First-principles data

Formula	Space group	Theory	Vibrational free energy F_vib at T = 50 K [meV per atom]	Vibrational free energy F_vib at T = 100 K [meV per atom]	Vibrational free energy F_vib at T = 200 K [meV per atom]	Vibrational free energy F_vib at T = 298 K [meV per atom]	Vibrational free energy F_vib at T = 600 K [meV per atom]	Vibrational free energy F_vib at T = 1000 K [meV per atom]
thulium(III) phosphate	I4_1/amd, #141	DFT (r2SCAN)	90	89	81	68	-5	-154